First-principles data

We ran r2SCAN on Fe4Sb12Te (space group #204) and found that its cell volume V (Z = 2) is 802.7 Å³ and its volume per atom is 23.61 Å³.
When PdTiTe4 (space group #164) is calculated with rev-vdW-DF2, the unit cell volume is 157.1 Å³ and the number of formula units Z is 1.
We ran r2SCAN+U on Mn2NiO4 (space group #1) and found that its unit cell volume is 298.2 Å³ and its number of atoms in the cell is 28.
When Al3Co2Ti (space group #123) is calculated with rSCAN, the unit cell volume (6 atoms) is 76.66 Å³.
When beta-TeO2 is calculated with r2SCAN, the cell volume is 382.1 Å³ and the number of formula units Z is 8.
We ran LDA on ordered Sn0.25Ge0.375Si0.375 (space group #156) and found that its unit-cell volume (8 atoms) is 187.4 Å³ and its volume per atom is 23.43 Å³.
When InN (space group #136) is calculated with PBEsol, the volume of the unit cell is 129.0 Å³ and the number of atoms in the cell is 8.
When Sr3NAs (space group #62) is calculated with PBEsol, the unit cell volume (Z = 4) is 515.8 Å³.